First-principles data

DFT-PBEsol run on BiRbSTe (R3m, #160) finished: mean long-wavelength refractive index = 3.137
DFT-r2SCAN run on BaCaSi (P4/nmm) finished: K/μ = 1.81, speed of sound (longitudinal) = 4.07 km/s, transverse speed of sound = 2.30 km/s, average speed of sound = 2.56 km/s, Θ_D = 235 K, minimum lattice thermal conductivity = 0.46 W/mK
DFT-PBEsol run on manganese palladium germanide (MnPd7Ge2) (I4/mmm, #139) finished: ρ (I ∥ a) at 300 K = 12 μΩ-cm, electrical resistivity along the c axis at 300 K = 28 μΩ-cm
r2SCAN+U run on strontium yttrium iron oxide (Sr3YFe2O8) (Cm, #8) finished: effective electron mass in the b direction = 0.16 m0, electron effective mass along the c axis = 0.46 m0
DFT-r2SCAN run on Ti5Ga2Sb2 (Cmce) finished: N(E_F) with SOC = 0.68 per eV per atom
DFT-HSE06 run on DyFeO3 (Pnma) (remark: 4f moments left out) finished: max abs(m) in Fe atomic spheres = 3.98 Bohr magnetons
r2SCAN+rVV10 run on barium indium aluminum selenide (Ba2InAlSe5) (Cmc21, #36), at T = 300 K finished: phonon frequency at which cumulative κ_lat reaches 50% of the total = 33 cm^-1, phonon frequency at which cumulative κ_lat reaches 90% of the total = 125 cm^-1
DFT-r2SCAN run on Zr3CBi (Cmmm, #65) finished: 6p-projected electron count per Bi site in the occupied bands = 3.7, E_F-referenced center of mass of the occupied Bi 6p partial DOS = -3.42 eV
DFT-r2SCAN run on intermetallic Ca5AgGa4 (P4/mmm, #123) finished: ω_p = 5.73 eV, rms band velocity at the Fermi level = 8.26 ×10⁵ m/s, product of resistivity and mean free path = 12.9 ×10⁻¹⁶ Ω m², smallest intraband plasma frequency = 5.06 eV, maximum plasma frequency = 6.03 eV, product of resistivity and electron mean free path along the most favourable axis = 11.6 ×10⁻¹⁶ Ω m²
PBE0 run on α-calcium fluoride, O_F-V_Ca (remark: O_F–v_Ca(+1) can rearrange into a lower defect; the host may rearrange around O_F–v_Ca(+1); O_F–v_Ca can rearrange into a lower defect) finished: (2+/+) level relative to the valence band maximum = 1.08 eV
DFT-PBEsol run on intermetallic MnFeZn4 (P4/mmm, #123), under uniaxial strain of +1.6% in the [100] direction, other dimensions fixed finished: lowest zone-centre optic mode frequency (negative when imaginary) = 71.19 cm^-1
r2SCAN+U run on americium vanadium oxide (Am2VO4) (I4/mmm, #139) finished: total magnetic moment per atom = 0.00 Bohr magnetons per atom
DFT-r2SCAN run on Mo2S3 (P21/m) finished: E_form = -0.82 eV per atom; vs lab value: formation enthalpy -427 kJ/mol (298 K)
r2SCAN+rVV10 run on intermetallic YBi5 (Cmmm, #65) finished: 4d-projected electron count per Y site in the occupied bands = 2.2, E_F-referenced center of mass of the occupied Y 4d partial DOS = -2.65 eV, 6s-projected electron count per Bi site in the occupied bands = 1.9, E_F-referenced center of mass of the occupied Bi 6s partial DOS = -11.03 eV, 6p-projected electron count per Bi site in the occupied bands = 3.1, E_F-referenced center of mass of the occupied Bi 6p partial DOS = -2.92 eV
PET-OMAD-S (machine-learned potential) run on intermetallic WPt8 (I4/mmm, #139) finished: isotropic shear modulus μ (Hill approximation) = 87.62 GPa, polycrystalline Young's modulus (Hill) = 237.3 GPa, second-order elastic constant C11 = 394.3 GPa, second-order elastic constant C12 = 186.1 GPa, second-order elastic constant C13 = 229.5 GPa, second-order elastic constant C33 = 359.1 GPa
DFT-r2SCAN run on La8Ge5Bi (I-4, #82) finished: G-modulus = 28.7 GPa, E = 72.7 GPa, Poisson's ratio ν = 0.26, theoretical density = 6.56 g/cm^3, bulk modulus B = 51.5 GPa, universal elastic anisotropy index = 0.17